Calculated properties

| compound | space group | case | functional | remark | result |
|---|---|---|---|---|---|
| Zn2SnTe4 | P-42m | conduction electrons | HSE06+SOC | - | thermoelectric power at 600 K and a carrier density of 1e+18 cm⁻³ -184 μV K⁻¹; thermoelectric power at 600 K and a carrier density of 1e+19 cm⁻³ -205 μV K⁻¹; thermoelectric power at 600 K and a carrier density of 1e+20 cm⁻³ -84 μV K⁻¹ |
| ordered ZnTe0.5S0.5 | P-4m2 | mobile holes (h⁺) | r2SCAN+SOC | - | thermoelectric power at 600 K and a carrier density of 1e+18 cm⁻³ 516 μV K⁻¹; thermoelectric power at 600 K and a carrier density of 1e+19 cm⁻³ 326 μV K⁻¹; thermoelectric power at 600 K and a carrier density of 1e+20 cm⁻³ 183 μV K⁻¹; thermoelectric power at 600 K and a carrier density of 1e+21 cm⁻³ 110 μV K⁻¹ |
| KAu(SO4)2 | C2/c | mobile holes (h⁺) | r2SCAN+SOC | The holes are so heavy that they may hop rather than move in bands, which the calculation assumes | thermoelectric power at 600 K and a carrier density of 1e+18 cm⁻³ 778 μV K⁻¹; thermoelectric power at 600 K and a carrier density of 1e+19 cm⁻³ 579 μV K⁻¹; thermoelectric power at 600 K and a carrier density of 1e+20 cm⁻³ 381 μV K⁻¹; thermoelectric power at 600 K and a carrier density of 1e+21 cm⁻³ 177 μV K⁻¹ |
| Sn7GeO16 | Immm | electrons | r2SCAN+SOC | - | thermoelectric power at 600 K and a carrier density of 1e+18 cm⁻³ -391 μV K⁻¹; thermoelectric power at 600 K and a carrier density of 1e+19 cm⁻³ -202 μV K⁻¹; thermoelectric power at 600 K and a carrier density of 1e+20 cm⁻³ -65 μV K⁻¹ |
| pyrite-type platinum dibismuthide | Pa-3 | mobile holes (h⁺) | HSE06+SOC | - | thermoelectric power at 600 K and a carrier density of 1e+18 cm⁻³ 13 μV K⁻¹; thermoelectric power at 600 K and a carrier density of 1e+19 cm⁻³ 14 μV K⁻¹; thermoelectric power at 600 K and a carrier density of 1e+20 cm⁻³ 17 μV K⁻¹; thermoelectric power at 600 K and a carrier density of 1e+21 cm⁻³ 32 μV K⁻¹ |
| SnSO4 | P-1 | electrons | r2SCAN+SOC | - | thermoelectric power at 600 K and a carrier density of 1e+18 cm⁻³ -629 μV K⁻¹; thermoelectric power at 600 K and a carrier density of 1e+19 cm⁻³ -432 μV K⁻¹; thermoelectric power at 600 K and a carrier density of 1e+20 cm⁻³ -243 μV K⁻¹; thermoelectric power at 600 K and a carrier density of 1e+21 cm⁻³ -100 μV K⁻¹ |
| BaSnV2O8 | C2/m | holes | HSE06+SOC | - | thermoelectric power at 600 K and a carrier density of 1e+18 cm⁻³ 743 μV K⁻¹; thermoelectric power at 600 K and a carrier density of 1e+19 cm⁻³ 545 μV K⁻¹; thermoelectric power at 600 K and a carrier density of 1e+20 cm⁻³ 348 μV K⁻¹; thermoelectric power at 600 K and a carrier density of 1e+21 cm⁻³ 162 μV K⁻¹ |
| Rb3Cd2Cl7 | I4/mmm | holes | HSE06+SOC | - | thermoelectric power at 600 K and a carrier density of 1e+18 cm⁻³ 760 μV K⁻¹; thermoelectric power at 600 K and a carrier density of 1e+19 cm⁻³ 562 μV K⁻¹; thermoelectric power at 600 K and a carrier density of 1e+20 cm⁻³ 362 μV K⁻¹; thermoelectric power at 600 K and a carrier density of 1e+21 cm⁻³ 156 μV K⁻¹ |
| rubidium tetrafluoroaurate | I4/mcm | conduction electrons | r2SCAN+SOC | The electrons are so heavy that they may hop rather than move in bands, which the calculation assumes | thermoelectric power at 600 K and a carrier density of 1e+18 cm⁻³ -788 μV K⁻¹; thermoelectric power at 600 K and a carrier density of 1e+19 cm⁻³ -590 μV K⁻¹; thermoelectric power at 600 K and a carrier density of 1e+20 cm⁻³ -391 μV K⁻¹; thermoelectric power at 600 K and a carrier density of 1e+21 cm⁻³ -192 μV K⁻¹ |
| AgNbO(SeO3)2 | Cmcm | holes | r2SCAN+SOC | The holes are so heavy that they may hop rather than move in bands, which the calculation assumes | thermoelectric power at 600 K and a carrier density of 1e+18 cm⁻³ 773 μV K⁻¹; thermoelectric power at 600 K and a carrier density of 1e+19 cm⁻³ 574 μV K⁻¹; thermoelectric power at 600 K and a carrier density of 1e+20 cm⁻³ 376 μV K⁻¹; thermoelectric power at 600 K and a carrier density of 1e+21 cm⁻³ 176 μV K⁻¹ |
| lithium niobite | R3m | mobile holes (h⁺) | HSE06+SOC | - | thermoelectric power at 600 K and a carrier density of 1e+18 cm⁻³ 542 μV K⁻¹; thermoelectric power at 600 K and a carrier density of 1e+19 cm⁻³ 346 μV K⁻¹; thermoelectric power at 600 K and a carrier density of 1e+20 cm⁻³ 163 μV K⁻¹; thermoelectric power at 600 K and a carrier density of 1e+21 cm⁻³ 62 μV K⁻¹ |
| scandium trifluoride | P6/mmm | conduction electrons | r2SCAN+SOC | - | thermoelectric power at 600 K and a carrier density of 1e+18 cm⁻³ -777 μV K⁻¹; thermoelectric power at 600 K and a carrier density of 1e+19 cm⁻³ -578 μV K⁻¹; thermoelectric power at 600 K and a carrier density of 1e+20 cm⁻³ -380 μV K⁻¹; thermoelectric power at 600 K and a carrier density of 1e+21 cm⁻³ -185 μV K⁻¹ |
| hafnium diselenide | R-3m | conduction electrons | r2SCAN+SOC | The undoped crystal's own electrons and holes change the coefficient by 10 μV/K or more up to 10¹⁸ per cm³ at 600 K and up to 10¹⁹ at 900 K, and the second set's often at heavier doping and lower temperature too. Those values hang on the gap, and on giving electrons and holes the same relaxation time. r2SCAN usually makes a gap too narrow. HSE06 gives these bands a gap of 0.83 eV | thermoelectric power at 600 K and a carrier density of 1e+18 cm⁻³ -469 μV K⁻¹; thermoelectric power at 600 K and a carrier density of 1e+19 cm⁻³ -430 μV K⁻¹; thermoelectric power at 600 K and a carrier density of 1e+20 cm⁻³ -240 μV K⁻¹; thermoelectric power at 600 K and a carrier density of 1e+21 cm⁻³ -88 μV K⁻¹ |
| La3TiP5 | P63/mcm | conduction electrons | r2SCAN+SOC | The undoped crystal's own electrons and holes change the coefficient by 10 μV/K or more up to 10²¹ per cm³ at 300 K, up to 10²¹ at 600 K and up to 10²¹ at 900 K, and the second set's often at heavier doping and lower temperature too. Those values, of which some even have their sign reversed, hang on the overlap, and on giving electrons and holes the same relaxation time. r2SCAN can close a real gap. HSE06 gives these bands no gap | thermoelectric power at 600 K and a carrier density of 1e+18 cm⁻³ 20 μV K⁻¹; thermoelectric power at 600 K and a carrier density of 1e+19 cm⁻³ 20 μV K⁻¹; thermoelectric power at 600 K and a carrier density of 1e+20 cm⁻³ 20 μV K⁻¹; thermoelectric power at 600 K and a carrier density of 1e+21 cm⁻³ 23 μV K⁻¹ |
| LaInPO | R-3m | mobile holes (h⁺) | HSE06+SOC | - | thermoelectric power at 600 K and a carrier density of 1e+18 cm⁻³ 676 μV K⁻¹; thermoelectric power at 600 K and a carrier density of 1e+19 cm⁻³ 478 μV K⁻¹; thermoelectric power at 600 K and a carrier density of 1e+20 cm⁻³ 282 μV K⁻¹; thermoelectric power at 600 K and a carrier density of 1e+21 cm⁻³ 105 μV K⁻¹ |
| BaAu2SnS4 | C2221 | conduction electrons | HSE06+SOC | - | thermoelectric power at 600 K and a carrier density of 1e+18 cm⁻³ -467 μV K⁻¹; thermoelectric power at 600 K and a carrier density of 1e+19 cm⁻³ -273 μV K⁻¹; thermoelectric power at 600 K and a carrier density of 1e+20 cm⁻³ -110 μV K⁻¹; thermoelectric power at 600 K and a carrier density of 1e+21 cm⁻³ -40 μV K⁻¹ |